DFT results

| Crystal | Symmetry | Method | Remark | Total magnetic moment per atom [μB per atom] |
|---|---|---|---|---|
| Mn2FeZn | P4/nmm | DFT-r2SCAN | - | 0.00 |
| MoAu3 | Fm-3m | WC | not the ground state | 0.16 |
| LaPI | C2/m | r2SCAN+rVV10 | - | 0.00 |
| DyBe2Si2 | I4/mmm | DFT-r2SCAN | 4f moments left out | 0.00 |
| K2ZnF4 | I-42m | r2SCAN+U | - | 0.00 |
| RhPSe | Pca21 | r2SCAN+rVV10 | - | 0.00 |
| mu-Ta7Fe6 | - | DFT-PBE | - | 0.55 |
| MnTcO3 | R3c | r2SCAN+U+rVV10 | - | 0.00 |
| BaMg2(AsO4)2 | R-3 | DFT-r2SCAN | - | 0.00 |
| Sr2HfO4 | P2_1/c | DFT-r2SCAN | - | 0.00 |
| MgBe2O3 | P3m1 | DFT-r2SCAN | - | 0.00 |
| Sr3CaFe4O12 | P4/mmm | DFT-r2SCAN | - | 0.77 |